DFT results

Br6Fr2W, (111)-oriented film, ca. 12 Å thick, in the ordered crystal's own setting, outermost Br sites occupied by I by optB86b-vdW → work function 4.30 eV
monoclinic MgSe7Y4 (space group Cm, #8), +1% [010] uniaxial strain by r²SCAN (remark: doubtful: this method may have relaxed the cell to another structure than the given one; without LO-TO splitting) → highest phonon wavenumber at q = 0 (without LO–TO splitting) 248 1/cm
tetragonal Ag3Ti4 (space group I4/mmm, #139) by r²SCAN → D(E_F) 0.51 per eV per atom
FrMoF4 (space group P4/mbm) by r2SCAN+U shifted to the HSE06 gap → photon energy hν at the 1 per micron onset of direct absorption 4.81 eV, calculated absorption onset energy minus bandgap 1.18 eV, photon energy hν at the 10 per micron onset of direct absorption 4.86 eV, coefficient of direct absorption for 589 nm light 0.00 per μm, ideal solar cell efficiency for a 0.5 μm thick absorber with direct absorption only 0.0 %
cubic GeRu2Zn (space group Fm-3m, #225) by r²SCAN → ε′(633 nm) 2.2, imaginary permittivity ε″ at 633 nm 5.3
beta-Ga2O3 (space group C2/m), Cr on Ga's site, site 4i at 0.34 0 0.19 by r2SCAN with HSE06 band edges → zero-phonon line for electron capture in charge state +1 2.51 eV, reorganisation energy λ for electron capture by a centre of charge +1 0.83 eV, average vibrational quantum for electron capture by a centre of charge +1 81 meV, Huang–Rhys factor (lower bound) for electron capture in the +1 charge state 10.1, classical electron capture barrier ΔE_b (initial charge +1) 0.86 eV, PL band maximum ħω_max for radiative capture of a CBM electron in charge state +1 1.68 eV
orthorhombic Ge4Ni4Sr3 (space group Immm, #71) by r²SCAN → average Bader volume of Sr 18.2 Å3, average Bader volume of Ni 17.8 Å3, average Bader volume of Ge 22.9 Å3
monoclinic ReS3Se3W2 (space group Cm, #8), freestanding sheet, 1L by r2SCAN+D3(BJ) → cleavage energy 0.47 J m⁻²
monoclinic Ca4F4SSe (space group C2/m, #12) by r²SCAN → highest zone-center phonon frequency of the computed cell 324.9 1/cm, mixing energy relative to Ca2SF2 and Ca2SeF2 in the P-3m1 structure 4.087 meV per atom
trigonal Al2BCuS7Si (space group P31, #144) by HSE06 → calculated E_gap 2.73 eV
FePt9Zn2 (space group P4/mmm) by r²SCAN → nearest-neighbour Fe–Pt distance 2.73 Å, Pt–Pt nearest-neighbor distance 2.73 Å, nearest-neighbour Pt–Zn distance 2.74 Å
TiAl3 (001) on top of CaGe2O5 (010) by r2SCAN+rVV10 (remark: this method failed a lab check: work of separation) → interface separation energy 1.70 J m⁻²
CoRh2Te2 (space group Ibam) by r²SCAN → intraband plasma frequency 2.70 eV, √⟨v_F²⟩ 2.81 ×10⁵ m/s, figure of merit ρ_0λ 22.2 ×10⁻¹⁶ Ω m², lowest free-carrier plasma energy 2.34 eV, Drude plasma energy (maximum over directions) 3.30 eV, figure of merit ρλ along the optimal transport axis 15.5 ×10⁻¹⁶ Ω m²
ThCr2Si2-type Co2Si2Sr by GGA-PBEsol → magnetic moment per atom 0.00 μB/atom
orthorhombic ordered Cd0.5Zn0.5S0.5Se0.5 (space group Pmm2, #25), under biaxial strain of +1.2% in the (001) plane by PBEsol on HSE06 bands + SOC → μ_n (directional avg., T = 300 K) 505.8 cm²/(V s), electron mobility (strain-plane average, 300 K) 508.6 cm²/(V s), out-of-plane component of the electron mobility μ_n under in-plane strain (300 K) 500.1 cm²/(V s), 300 K hole mobility μ_p, avg. over crystal directions 59.02 cm²/(V s), average μ_h in the strain plane at 300 K 68.28 cm²/(V s), μ_h (300 K, perpendicular to the strained plane) 40.52 cm²/(V s)
hexagonal MgP4Rh6 (space group P-6m2, #187) by r²SCAN → σ_abs/V for a small spherical nanoparticle in water at λ = 400–700 nm 12 μm²/μm³, σ_abs/V for a small spherical nanoparticle in water at λ = 700–1350 nm 5.8 μm²/μm³
triclinic SScSe (space group P-1, #2), (011) slab by r²SCAN → E_vac − E_VBM 6.17 eV
orthorhombic CuFe2Ge2 (space group Pmma, #51) by r²SCAN → square root of the per-axis mean-square displacement (MSD) of Fe at 298 K 0.070 Å, square root of the per-axis mean-square displacement (MSD) of Cu at 298 K 0.096 Å, square root of the per-axis mean-square displacement (MSD) of Ge at 298 K 0.079 Å
rhombohedral F6FeYb (space group R-3, #148) by r2SCAN+U shifted to the HSE06 gap → refractive index extrapolated to infinite wavelength 1.41, high-frequency dielectric constant ε_∞ 1.99, 589 nm refractive index 1.42, long-wavelength birefringence 0.002, double refraction for 589 nm light 0.002, Abbe value 100
scheelite CaO4W, r²SCAN-relaxed geometry by G0W0@r2SCAN → calculated smallest direct gap 6.65 eV
hexagonal Se6Ti2W (space group P-6m2, #187) by rev-vdW-DF2 → ΔH_f -0.85 eV atom⁻¹
orthorhombic Au2Pt2Sc5 (space group Cmce, #64) by r²SCAN → average Bader volume of Sc 11.4 Å3, average Bader volume of Pt 29.4 Å3, average Bader volume of Au 32.6 Å3
tetragonal CrNi9Si2 (space group P4/mmm, #123) by r²SCAN → unscreened Drude ħω_p 2.33 eV, smallest principal value of unscreened ħω_p 2.01 eV, position of the lowest plasmon resonance 19.40 eV, plasmonic FOM (−Re ε/Im ε) at 633 nm 0.40, solar absorptance at zero transmittance 34 %, visible transmittance T_vis at a film thickness of 10 nm 17 %
rhombohedral PtS8Ti3 (space group R-3m, #166) by HSE06 + SOC → intrinsic S_aa(600 K) 181 μV K⁻¹, intrinsic S_aa(900 K) 129 μV K⁻¹, thermopower S (undoped, c direction, 600 K) -439 μV K⁻¹, thermopower S (undoped, c direction, 900 K) -354 μV K⁻¹